{"formula": "Ca2FeAl2Si4BO16", "sg": "P-1", "xc": "r2SCAN+U", "stiffness coefficient c11 [GPa]": 258, "stiffness coefficient c12 [GPa]": 81.6, "stiffness coefficient c13 [GPa]": 68.5, "stiffness coefficient c22 [GPa]": 237, "stiffness coefficient c23 [GPa]": 88.3, "stiffness coefficient c33 [GPa]": 184}
{"formula": "C16H10N4", "sg": "P-1", "xc": "r2SCAN+rVV10", "stiffness coefficient c44 [GPa]": 20.4, "stiffness coefficient c55 [GPa]": 7.0, "stiffness coefficient c66 [GPa]": 6.5, "stiffness coefficient c14 [GPa]": 1.0, "stiffness coefficient c15 [GPa]": 0.6, "stiffness coefficient c16 [GPa]": -2.1}
{"formula": "Zn₅Zr₄Y", "sg": "P4/mmm, no. 123", "xc": "r2SCAN meta-GGA", "stiffness coefficient c11 [GPa]": 139, "stiffness coefficient c12 [GPa]": 80.8, "stiffness coefficient c13 [GPa]": 84.0, "stiffness coefficient c33 [GPa]": 140, "stiffness coefficient c44 [GPa]": 69.9, "stiffness coefficient c66 [GPa]": 70.8}
{"formula": "ZrCu₂TeSeS", "sg": "C2/m, no. 12", "xc": "r2SCAN meta-GGA", "stiffness coefficient c11 [GPa]": 87.6, "stiffness coefficient c12 [GPa]": 31.0, "stiffness coefficient c13 [GPa]": 26.1, "stiffness coefficient c22 [GPa]": 103, "stiffness coefficient c23 [GPa]": 26.4, "stiffness coefficient c33 [GPa]": 48.6}